Simulation summary

* trigonal Ce₂O₂S (space group P-3m1, trigonal): PBEsol conventional cell volume 88.05 Å³, number of atoms in the cell 5, volume per atom 17.61 Å³
* triclinic V₂Mg₂O₇ (space group P-1, triclinic): r2SCAN conventional cell volume (22 atoms) 265.3 Å³
* tetragonal MgSr₄O₅ (space group I4/mmm, tetragonal): HSE06 conventional cell volume 319.1 Å³, number of atoms in the cell 20
* hexagonal SnAlMn₄Ge (space group P6/mmm, hexagonal): r2SCAN conventional cell volume 211.7 Å³, number of atoms in the cell 14, volume per atom 15.12 Å³